Within r2SCAN+rVV10, Bi8Sm(10-16) surface [P-3m1, #164] is found to have a surface energy per unit area of 0.37 J/m2.
Within DFT (r2SCAN), Li4P2PdS8 [P-1, #2] is found to have a formation energy per atom of -0.86 eV per atom.
Within r2SCAN+U+rVV10, Cl4H2Mn [C2/m, #12] is found to have a Mn 3d electron count per atom (filled states) of 5.2, a VBM-referenced center of mass of the occupied Mn 3d partial DOS of -3.03 eV, a H 1s electron count per atom (filled states) of 0.4, a VBM-referenced center of mass of the occupied H 1s partial DOS of -6.28 eV, a Cl 3p electron count per atom (filled states) of 5.5 and a VBM-referenced center of mass of the occupied Cl 3p partial DOS of -2.81 eV.
Within DFT (r2SCAN), CoP3Si3 [P21, #4] is found to have a compression modulus of 127 GPa.
Within hybrid DFT (HSE06), ErS2ScSe [Pnma, #62] (remark: 4f levels left out) is found to have a calculated direct band gap of 2.52 eV.
Within DFT (PBEsol), AsSc5Te4 [Immm, #71] is found to have a compression modulus of 73 GPa.
CaPdSi3 [I4mm] was studied in DFT (r2SCAN), where its modulus of rigidity (G) equals 38.9 GPa, its Young's modulus equals 103 GPa, its Poisson's ratio σ equals 0.33, its density equals 4.36 g/cm³, its B equals 98.5 GPa and its elastic anisotropy (universal index) equals 0.40.
Within hybrid DFT (HSE06), OPYZn(10-14) surface [R-3m, #166] (outermost layer ZnO, subsurface P, from the bulk band edges) is found to have a surface EA of 2.44 eV.
Sc2Au2Zn [P4/mbm] was studied in DFT (r2SCAN), where its ρ × λ (worst axis) equals 16.8 ×10⁻¹⁶ Ω m².
Al2Pt5Sc [I4/mmm, #139] was studied in DFT (r2SCAN), where its calculated E_gap equals 0.00 eV.
Within r2SCAN+rVV10, Ac6MnS14Si2 [P3, #143] is found to have a site-averaged Mn spin moment (incl. induced contributions) of 5 μ_B.
Within r2SCAN+rVV10, Ta (110) on LaScO3 (001) (remark: this method failed a lab check: a work of adhesion's change between two substrates) is found to have a W_sep of 2.31 J/m2, a work of adhesion (lesser of the work of separation and twice the metal surface energy) of 2.31 J/m2 and a wetting angle of 101 °.
Within DFT (r2SCAN), CaGe2MgPd2 [P-3m1, #164] is found to have a N(EF) of 0.43 per eV per atom.
Within DFT (r2SCAN), the (111) surface of La2LuThN4 [P2/m] is found to have an electron work function of 1.46 eV.
Ba3CaIrO6 [R-3c, #167] was studied in r2SCAN shifted to the HSE06 gap, where its ordinary refractive index at 589 nm equals 1.86 and its refractive index n in the crystallographic c direction at λ = 589 nm equals 1.63.
CaMg15O40W8 [Cm, #8] was studied in r2SCANh, where its bandgap calculated with spin–orbit coupling (SOC) equals 3.74 eV, its density equals 5.40 g/cm³ and its energy above the lowest-energy combination of other phases equals 86 meV atom⁻¹.